{"formula": "HfO₅Ti₃", "sg": "#4", "xc": "the learned potential PET-MAD, at its own relaxed structure and not DFT's", "MLIP-relaxed volume [Å3/atom]": 11.23, "MLFF-predicted E_form after MLFF relaxation [eV per atom]": -3.070, "ΔE_MLIP vs. competing phases (all phases MLIP-relaxed) [meV per atom]": 86}
{"formula": "GaRhSb₃Y", "sg": "#63", "xc": "the learned potential PET-MAD, at its own relaxed structure and not DFT's", "MLIP-relaxed volume [Å3/atom]": 23.09, "MLFF-predicted E_form after MLFF relaxation [eV per atom]": -0.504, "ΔE_MLIP vs. competing phases (all phases MLIP-relaxed) [meV per atom]": 272}